Simulation summary

Crystal	Case	Theory	Remark	Result	measured
rutile-type IrO2(101)/monoclinic Al2O3(100) interface	-	r²SCAN+rVV10 with HSE06 band edges	this method failed a lab check: a barrier's change between two metals on one substrate	n-type Schottky barrier height 3.46 eV; p-type Schottky barrier height 3.18 eV	-
C49 ZrSi2(001)/trigonal BaMg2As2(10-11) interface	-	r²SCAN+rVV10 with HSE06 band edges	this method failed a lab check: a barrier's change between two metals on one substrate	n-type Schottky barrier height 0.94 eV; p-type Schottky barrier height 0.63 eV	-
interface between Pt(111) and HfO2(111) (baddeleyite type)	-	r²SCAN+rVV10 with HSE06 band edges	-	n-type Schottky barrier height 2.61 eV	Pt on HfO2: Schottky barrier for electrons = 3.3 eV (film, from band gap minus valence band offset, XPS)
amorphous Hf2Nb2O9 on GaN	-	r²SCAN with hybrid band edges	a learned potential made the glass; this method failed a lab check: barrier for electrons	conduction band offset (CBO, Hf2Nb2O9 minus GaN) 1.135 eV	-
Pm-3n Nb3Ge(111) on P-3m1 MgI2(0001)	-	r²SCAN+rVV10 with HSE06 band edges	this method failed a lab check: a barrier's change between two metals on one substrate	n-type Schottky barrier height 0.35 eV; p-type Schottky barrier height 3.79 eV	-
NbIr3/4H-SiC(0001) stack	-	r²SCAN with HSE06 band edges	this method failed its lab check	n-type Schottky barrier height 1.79 eV; p-type Schottky barrier height 1.35 eV	-
Ir2Si/Si(111) stack, with interfacial Sr	-	r²SCAN with HSE06 band edges	this method failed its lab check	n-type Schottky barrier height 0.72 eV; p-type Schottky barrier height 0.40 eV	-
ScAs on GaAs(001)	-	r²SCAN with HSE06 band edges	this method failed a lab check: a barrier's change between two contacts on one III–V crystal; this method failed a lab check: a barrier's change between two nitrides or other such compounds on Si or Ge	n-type Schottky barrier height 1.06 eV; p-type Schottky barrier height 0.17 eV	ScAs on GaAs: Schottky barrier for electrons = 0.81 eV (n-type)
PtSn4 on AlN(0001)	-	r²SCAN with HSE06 band edges	this method failed its lab check	n-type Schottky barrier height 3.14 eV; p-type Schottky barrier height 2.47 eV	-
face-centered cubic Au(111)/monoclinic Al2Ge2O7(11-1) interface	-	r²SCAN+rVV10 with HSE06 band edges	this method failed a lab check: a barrier's change between two metals on one substrate	n-type Schottky barrier height 1.72 eV; p-type Schottky barrier height 3.94 eV	-
ScGa2 on α-Ga2O3(0001)	-	r²SCAN with HSE06 band edges	this method failed its lab check	n-type Schottky barrier height -0.18 eV; p-type Schottky barrier height 4.81 eV	-
La/N-terminated diamond(001) stack	-	r²SCAN with HSE06 band edges	this method failed its lab check	n-type Schottky barrier height 3.36 eV; p-type Schottky barrier height 1.93 eV	-
interface between CuPd(110) and fluorite-structured SrF2(111)	-	r²SCAN+rVV10 with HSE06 band edges	-	n-type Schottky barrier height 3.84 eV	-
cubic LaRu2(110)/cubic SiGe(110) interface	-	r²SCAN+rVV10 with HSE06 band edges	this method failed a lab check: a barrier's change between two metals on one substrate	n-type Schottky barrier height 0.857 eV; p-type Schottky barrier height 0.151 eV	-
fcc Cu(100)/orthorhombic perovskite BaTiO3(100) interface	-	r²SCAN+rVV10 with HSE06 band edges	this method failed a lab check: a barrier's change between two metals on one substrate	n-type Schottky barrier height 0.211 eV; p-type Schottky barrier height 3.30 eV	-
TiN/CdS(0001) stack	-	r²SCAN with HSE06 band edges	this method failed a lab check: a barrier's change between two contacts on one III–V crystal; this method failed a lab check: a barrier's change between two nitrides or other such compounds on Si or Ge	n-type Schottky barrier height 0.167 eV; p-type Schottky barrier height 2.00 eV	-
Lu3Si5 on Si(001), with segregated Zn	-	r²SCAN with HSE06 band edges	this method failed its lab check	n-type Schottky barrier height 0.01 eV; p-type Schottky barrier height 1.10 eV	-
Al_Ga at the Pd(001)/GaAs(001) interface	sheet concentration of 1.56×10¹⁴ atoms/cm²	HSE06 hybrid DFT	an idealized interface; the same calculation in r2SCAN failed its lab check on Si and Ge	n-type Schottky barrier Φ_Bn 0.79 eV; p-type Schottky barrier height 0.56 eV	-
HfGe2 on GaN(0001)	-	r²SCAN with HSE06 band edges	this method failed its lab check	n-type Schottky barrier height 0.98 eV; p-type Schottky barrier height 2.17 eV	-
hexagonal Zn(0001)/trigonal BaMg2As2(0001) interface	-	r²SCAN+rVV10 with HSE06 band edges	this method failed a lab check: a barrier's change between two metals on one substrate	n-type Schottky barrier height 0.495 eV; p-type Schottky barrier height 1.08 eV	-
Cr3Si on GaP(001)	-	r²SCAN with HSE06 band edges	this method failed a lab check: a barrier's change between two contacts on one III–V crystal; this method failed a lab check: a barrier's change between two nitrides or other such compounds on Si or Ge	n-type Schottky barrier height 1.17 eV; p-type Schottky barrier height 1.06 eV	-
hexagonal Pt2B(0001)/rhombohedral La2GeI2(0001) interface	-	r²SCAN+rVV10 with HSE06 band edges	this method failed a lab check: a barrier's change between two metals on one substrate	n-type Schottky barrier height 0.01 eV; p-type Schottky barrier height 0.62 eV	-
Nb/BAs(110) stack	-	r²SCAN with HSE06 band edges	this method failed a lab check: a barrier's change between two contacts on one III–V crystal; this method failed a lab check: a barrier's change between two nitrides or other such compounds on Si or Ge	n-type Schottky barrier height 1.24 eV; p-type Schottky barrier height 0.517 eV	-
Fm-3m VN(100) on F-43m ScPtSb(110), fit 2	-	r²SCAN+rVV10 with HSE06 band edges	this method failed a lab check: a barrier's change between two metals on one substrate	n-type Schottky barrier height 0.908 eV; p-type Schottky barrier height -0.131 eV	-
Pt(111) on Li2SiO3(100) (lithium metasilicate structure)	-	r²SCAN+rVV10 with HSE06 band edges	-	n-type Schottky barrier height 4.50 eV	-
body-centered cubic W(100)/orthorhombic CaCl2(010) interface	-	r²SCAN+rVV10 with HSE06 band edges	this method failed a lab check: a barrier's change between two metals on one substrate	n-type Schottky barrier height 2.44 eV; p-type Schottky barrier height 4.60 eV	-
cubic TiN(100)/tetragonal BPO4(100) interface	-	r²SCAN+rVV10 with HSE06 band edges	this method failed a lab check: a barrier's change between two metals on one substrate	n-type Schottky barrier height 3.54 eV; p-type Schottky barrier height 6.10 eV	-
1L-PtSe2/IrTe2	-	r²SCAN+rVV10 with HSE06 band edges	this method failed a lab check: a barrier's change between two contacts, against spectra	n-type Schottky barrier height 0.792 eV; p-type Schottky barrier height 0.950 eV	-
Pd(001) on Ta2O5(111) (B-type pentoxide structure)	-	r²SCAN+rVV10 with HSE06 band edges	-	n-type Schottky barrier height 1.58 eV	-
Er/BAs(001) stack	-	r²SCAN with HSE06 band edges	this method failed a lab check: a barrier's change between two contacts on one III–V crystal; this method failed a lab check: a barrier's change between two nitrides or other such compounds on Si or Ge; 4f levels left out	n-type Schottky barrier height 1.05 eV; p-type Schottky barrier height 0.707 eV	-
H-phase Ti2AlN(0001)/monoclinic MgV2O6(10-1) interface	-	r²SCAN+rVV10 with HSE06 band edges	this method failed a lab check: a barrier's change between two metals on one substrate	n-type Schottky barrier height 0.48 eV; p-type Schottky barrier height 3.50 eV	-
Sc on Ge(111)	-	r²SCAN with HSE06 band edges	-	n-type Schottky barrier height 0.32 eV; p-type Schottky barrier height 0.33 eV	-